Calculated properties

formula; symmetry; case; method; remark; result
GaB2NAs2; P3m1; at 1.5 gigapascals; HSE06 hybrid DFT; -; calculated band gap 0.91 eV
Mg2ZnN2; I4/mmm; Gd at the Zn position (Gd_{Zn}); HSE06 hybrid DFT; 4f levels left out; "transition level above valence band (+1/0) 1.29 eV; transition level below conduction band (+1/0) 0.04 eV"